Simulation summary

Compound, Symmetry, Method, Remark, Net magnetic moment [μB per formula unit]
Zn3Zr3N, Fd-3m, PBEsol, -, 0.00
Pt3Na2Sb, P63/mmc, r2SCAN, -, 0.00
CoPt5Mn6, Pmmm, PBE, another spin order may be lower, 26.45
VC (vanadium carbide), P-6m2, optB88-vdW, another spin order may be lower, 0.60
CaNb2O6, Pbcn, r2SCAN+rVV10, -, 0.00
Zn2GeSiN4, Pmn21, r2SCAN, -, 0.00
MnZnSnCuSe4, C2, LDA, another spin order may be lower, 4.30
InGeSe3, P-31m, r2SCAN, -, 0.00
TbHO2, P21/m, TASK, other calculations of this phase find no net moment, 6.0
CsSb4O6Cl, P6/mmm, HSE06+D3, -, 0.00
CrNbP3, Pmc21, r2SCAN+rVV10, the magnetic order is undecided, 0.00
CoBa2B6O12, R-3, rev-vdW-DF2, -, 3.00
PdNiFe2, Pmmm, r2SCAN, -, 7.03
NiRe2Na2O7, Cmcm, r2SCAN, -, 0.00
Ni13Nd3B2, P6/mmm, LAK, in its own antiferromagnetic order; 4f moments left out, 0.00
VAu3, I4/mmm, mBEEF, not the ground state, 2.57
MnKCsO3, Cmcm, PBE+U, -, 0.00
CuPt-ordered Ga2AsP, -, r2SCAN+rVV10, -, 0.00
K2PdCl4 (potassium tetrachloropalladate(II)), P4/mmm, HSEsol, -, 0.00
Pt6Pd5Mn, Immm, r2SCAN, -, 0.00
TlAsF4, P21/m, HSE06, -, 0.00
V5Ge3B, P63/mcm, r2SCAN, -, 0.00
MoLa3O7, Pmn21, r2SCAN+U, the magnetic order is undecided, 1.00
Ti4B2O3, P-3m1, PBE, -, 0.00
CoPd3, P63/mmc, r2SCAN-L, -, 3.09
Au3Pt3Mn2, Pmmm, SOGGA11, another spin order may be lower, 9.17
Bi2TlK2F10, P21/c, r2SCAN, -, 0.00
MgPtBi, F-43m, r2SCAN, -, 0.00
Mg2La2GeO7, P-421m, r2SCAN, -, 0.00
LuNaO2, R-3m, r2SCAN, -, 0.00
Ta7Cu6LuO22, R-3, r2SCAN, -, 0.00
RhScO3, R3c, r2SCAN+rVV10, -, 0.00